First-principles data

| crystal | space group | theory | result |
|---|---|---|---|
| Sm3(BO3)S3 | P-1 | DFT-r2SCAN | B-site Vzz 2.72 ×10²¹ V/m²; EFG asymmetry parameter η at the B site 0.04; modulus of the boron nuclear quadrupole coupling e²Qq/h 2.67 MHz; highest pure quadrupole resonance frequency of boron 1.33 MHz |
| ZrNiAl3 | Pnma, no. 62 | DFT-r2SCAN | Zr-site Vzz 3.86 ×10²¹ V/m²; EFG asymmetry parameter η at the Zr site 0.29; modulus of the zirconium nuclear quadrupole coupling e²Qq/h 16.4 MHz; highest pure quadrupole resonance frequency of zirconium 4.86 MHz; Ni-site Vzz 2.79 ×10²¹ V/m²; EFG asymmetry parameter η at the Ni site 0.20 |